compound  symmetry  system  theory  remark  result
manganese(II) metasilicate garnet  -  -  DFT-HSE06  -  maximum absolute local magnetic moment on Mn (atomic-sphere integration) 4.33 μB
Cu10Zn4FeGe5S20  C2, no. 5  -  DFT-r2SCAN  -  shortest Ge–S bond length 2.25 Å; shortest Cu–S bond length 2.28 Å; shortest Fe–S bond length 2.32 Å; shortest Zn–S bond length 2.35 Å
aluminium orthovanadate  P-1, no. 2  at 600 K  DFT-r2SCAN  -  lattice thermal conductivity 4.2 W/m·K; phonon thermal conductivity of the isotopically pure crystal 4.2 W/m·K; lattice contribution to the thermal conductivity with 100 nm grains 3.3 W/m·K; lattice thermal diffusivity α_L 1.3 mm²/s; volumetric specific heat at constant volume 3.11 MJ/(m³ K); heat-capacity-weighted phonon–phonon linewidth in per cent of frequency 3.1
Ca5Cr3O12Cl  P63  -  r²SCAN+U  -  average on-site IFC (Ca) 115 N/m; average on-site IFC (Cr) 706 N/m; average on-site IFC (Cl) 63 N/m; average on-site IFC (O) 227 N/m
ScNbTc  P4/nmm, no. 129  -  r²SCAN+rVV10  -  D_calc 7.16 g cm⁻³; energy relative to competing phases -15 meV/atom; cohesive energy (E_coh) 6.17 eV atom⁻¹; density of states at the Fermi level 0.54 per eV per atom
Fe2Pt2PdNi  P4mm, no. 99  -  BLYP  -  DOS within ~0.2 eV of E_F 0.967 states/eV per atom; spin polarization ratio near the Fermi energy -56.24 %; largest local spin magnetic moment μ_spin 2.890 μB
ZrNbRu2Si2  Pm, no. 6  -  DFT-r2SCAN  -  cell volume per atom 15 Å^3/atom
Ba4Pt3Ga  Pmm2  -  DFT-r2SCAN  -  shortest Pt–Ga bond length 2.55 Å; minimum Pt–Pt interatomic distance 2.93 Å; shortest Ba–Pt bond length 3.23 Å
β-dizirconium oxide phosphate  -  at 600 K  DFT-r2SCAN  -  frequency at 50% cumulative lattice thermal conductivity for 100 nm grains 92 1/cm; frequency at 90% cumulative lattice thermal conductivity for 100 nm grains 365 1/cm
BiSc2NbO8  Cmmm  -  DFT-r2SCAN  -  Bi 6s electron count per atom (filled states) 1.0; occupied Bi 6s band centre relative to the VBM -9.04 eV; Bi 6p electron count per atom (filled states) 1.0; occupied Bi 6p band centre relative to the VBM -4.46 eV; Sc 3d electron count per atom (filled states) 1.1; occupied Sc 3d band centre relative to the VBM -2.77 eV
Ni9Zn2Sn  P4/mmm, no. 123  -  DFT-r2SCAN  -  average Bader volume per Ni atom 11.4 Å³; average Bader volume per Zn atom 10.5 Å³; average Bader volume per Sn atom 14.5 Å³
Re2CoSn3  Cmmm  on the lattice of Mn2CoSn3  DFT-r2SCAN  doubtful: the cells may be in different spin or electronic states, so their differences needn't come from the stated change; without LO-TO splitting  highest phonon wavenumber at q = 0 (without LO–TO splitting) 240 1/cm